DFT results

Calculations on a Zr₂MnIn₂S₆(010) slab (C2/m, #12) (film thickness 5.4 Å) with DFT-r2SCAN (remark: not the ground state) yield a surface energy of 1.06 J/m². With r2SCAN+rVV10, we obtain for a TeS₂(0001) slab (P-3m1, #164) a surface energy of 0.16 J/m². Calculations on the (101) surface of Sc2ZrZnN (P4/mmm) (ending in half a plane of ScZr over ScZnN) with DFT-r2SCAN yield a surface energy of 2.12 J/m². With DFT-r2SCAN, we obtain for the (10-10) surface of Ta5N6 (P63/mcm) (ending in half a plane of TaN2 over Ta2N2) a surface energy of 2.53 J/m². With r2SCAN+rVV10, we obtain for a GaTlI₄(100) slab (P2₁/c, #14) a surface energy of 0.15 J/m². Calculations on the (100) surface of In7GaS8 (Pm) with r2SCAN+rVV10 yield a surface energy of 0.62 J/m². Calculations on a ZrLiSe₂(0001) slab (P6₃/mmc, #194) with DFT-r2SCAN (remark: may be polar) yield a surface energy of 0.84 J/m². With DFT-r2SCAN, we obtain for a Pd₂SrAs₂(103) slab (I4/mmm, #139) a surface energy of 0.62 J/m². Calculations on a Co₂La₂Ge₂N(111) slab (C2/m, #12) with DFT-r2SCAN yield a surface energy of 1.02 J/m². Calculations on a Pt₅Ge₂(113) slab (P4/mmm, #123) with DFT-r2SCAN yield a surface energy of 1.36 J/m². Calculations on an InFrO₂(110) slab (I-42d, #122) (film thickness 20.2 Å) with DFT-r2SCAN yield a surface energy of 0.76 J/m². Calculations on a GaSr₃N₃(10-2) slab (P2₁/c, #14) with r2SCAN+rVV10 yield a surface energy of 1.07 J/m². Calculations on the (101) surface of BaMnAsF (P4/nmm) (ending in As over MnF) with DFT-r2SCAN yield a surface energy of 0.76 J/m². With MACE-MPA-0 (machine-learned potential), we obtain for a Zn₂RuSc₂(101) slab (I4/mmm, #139) (film thickness 12.6 Å) a surface energy of 1.48 J/m². With DFT-r2SCAN, we obtain for a MoSc₆O₁₂(0001) slab (R-3, #148) (3 O termination above 3 O and 3 Sc) a surface energy of 0.84 J/m². Calculations on an InCd₆(111) slab (P4/mmm, #123) with DFT-r2SCAN yield a surface energy of 0.40 J/m². With MS-PBEl, we obtain for a Sn₂Pt(010) slab (P2₁/c, #14) (film thickness 13.1 Å) (remark: doubtful: it includes the strain energy of another functional's geometry) a surface energy of 0.84 J/m². With DFT-r2SCAN, we obtain for a Cu₂YGe₂(001) slab (I4/mmm, #139) (half a plane of Y termination above Ge) a surface energy of 1.53 J/m². Calculations on the (100) surface of rock-salt ScN (Fm-3m) with DFT-r2SCAN yield a surface energy of 1.36 J/m². With DFT-r2SCAN, we obtain for a SnSr₂S₅(010) slab (P2₁2₁2, #18) (S termination above SrS) a surface energy of 0.61 J/m². Calculations on a CaLiSi₂(001) slab (Pnma, #62) (Si termination above Li) with DFT-r2SCAN yield a surface energy of 0.84 J/m². Calculations on the (102) surface of HfNiB (Pnma) (no spin) with DFT-r2SCAN yield a surface energy of 2.55 J/m². With r2SCAN+rVV10, we obtain for a HgAs₂O₆(11-20) slab (P-31m, #162) a surface energy of 0.93 J/m². With DFT-r2SCAN, we obtain for the (0001) surface of NaBaPdH3 (P63/mmc) (ending in half a plane of Na over BaPdH3) a surface energy of 0.51 J/m². Calculations on a Ni₂ScSb(110) slab (Fm-3m, #225) (film thickness 8.7 Å) with SevenNet-0 (machine-learned potential) yield a surface energy of 0.44 J/m². With DFT-r2SCAN, we obtain for a BiLu₂O₂(105) slab (I4/mmm, #139) a surface energy of 1.07 J/m². With r2SCAN+rVV10, we obtain for a Sb₄S₃(0001) slab (R-3m, #166) a surface energy of 0.18 J/m². With DFT-r2SCAN, we obtain for a RuTm(310) slab (Pm-3m, #221) a surface energy of 1.98 J/m². With DFT-r2SCAN, we obtain for a Sn₃Pt₂RhSr₃(20-21) slab (P-62m, #189) a surface energy of 0.82 J/m². With DFT-r2SCAN, we obtain for the (110) surface of Cs6O (I4/mmm) a surface energy of 0.05 J/m². With r2SCAN+U, we obtain for the (010) surface of CuNiF4 (P21/c) (ending in 2 F over CuNi) a surface energy of 0.85 J/m². With vdW-DF2, we obtain for an AgCa₅(010) slab (C2/m, #12) (film thickness 7.7 Å) (remark: doubtful: it includes the strain energy of another functional's geometry) a surface energy of 0.62 J/m².